Simulation summary

At the PET-OMat-S (machine-learned potential) level, NiK2As2 (Cmcm, orthorhombic) shows a cell volume V (20 atoms) of 544.6 Å³.
According to DFT-PBEsol, GaScN2 (C2/m, monoclinic) has a unit cell volume of 248.0 Å³ and a number of formula units Z of 6.
At the DFT (LDA) level, rhombohedral phosphorus shows a unit cell volume (hexagonal axes) of 89.36 Å³ and a number of atoms in the cell of 6.
At the r2SCAN+U level, CH3CeO7S (P4_1, tetragonal) shows a unit cell volume (52 atoms) of 574.6 Å³.
According to DFT-PBEsol, Ca2RuGaN (P4/mmm) has a unit-cell volume (5 atoms) of 90.68 Å³.
According to r2SCAN+rVV10, gamma-MoC (P-6m2) has a unit-cell volume of 20.58 Å³ and a number of formula units Z of 1.
According to WC, zircon-type hafnium silicate has a volume of the unit cell of 257.2 Å³ and a number of formula units Z of 4.
At the PET-OMat-S (machine-learned potential) level, Na6CS (P-6m2, hexagonal) shows a volume of the conventional unit cell of 175.0 Å³ and a number of atoms in the cell of 8.
According to DFT (r2SCAN), Pd2V2N (R-3m, rhombohedral) has a unit-cell volume (hexagonal axes) of 181.8 Å³ and a number of atoms in the cell of 15.
At the r2SCAN+U+rVV10 level, Mn2CdCsBr8 (P-3, trigonal) shows a unit cell volume (Z = 1) of 376.7 Å³ and a volume per atom of 31.39 Å³.
According to SG4, BaMgCu (P-6m2) has a cell volume of 88.22 Å³, a number of atoms in the cell of 3 and a volume per atom of 29.41 Å³.
According to hybrid DFT (HSE06), CdSrO2 (R-3m, rhombohedral) has a cell volume V (hexagonal axes) of 177.8 Å³ and a number of atoms in the cell of 12.